Calculated properties

Q: What does r2SCAN give for YCu4Zn (F-43m)?
A: The elastic constant (C11) is 166 GPa, the elastic constant (C12) is 93.2 GPa and the elastic constant (C44) is 53.5 GPa.